Simulation summary

PBEsol+DMFT gives SrFeSn3 (space group I4mm) an electronic heat capacity coefficient of 29.810 mJ/(mol K²). PBEsol+DMFT gives Ni₂Co₂GeSi (space group P4/mmm, tetragonal) an electronic heat capacity coefficient of 16.992 mJ/(mol K²). PBEsol+DMFT predicts that Rh3Ir (space group P63/mmc) (on the lattice of Rh3Co) has an electronic heat capacity coefficient of 14.296 mJ/(mol K²). PBEsol+DMFT gives Fe₃Mn₂ (space group Fmmm, orthorhombic) (at 12 GPa) an electronic heat capacity coefficient of 89.45 mJ/(mol K²). PBEsol+DMFT gives TiIr (space group Cmmm) an electronic heat capacity coefficient of 3.812 mJ/(mol K²). PBEsol+DMFT predicts that AgPdLu₂ (space group P4/mmm, tetragonal) (on the lattice of Y2PdAg) has an electronic heat capacity coefficient of 5.624 mJ/(mol K²). Measurements on MoC (phase not stated) find a Sommerfeld coefficient of 4.4 mJ/(mol K²) (nearly stoichiometric, composition closest to 1:1). PBEsol+DMFT predicts that gamma-MoC (space group P-6m2) has an electronic heat capacity coefficient of 1.030 mJ/(mol K²). PBEsol+DMFT gives MoW₂Ta₃ (space group P4/mmm, tetragonal) an electronic heat capacity coefficient of 10.878 mJ/(mol K²).